Calculated properties

r2SCAN run on Sr2Ga3Ge (Pmm2, orthorhombic) finished: hyperbolic spectral bandwidth Δ(ħω) = 0.00 eV, average interband ε₂ between 800 and 2500 nm = 9.9
r2SCAN run on Mg5Pt2Ga5 (C2/m) finished: hyperbolic spectral bandwidth Δ(ħω) = 0.00 eV, average interband ε₂ between 800 and 2500 nm = 51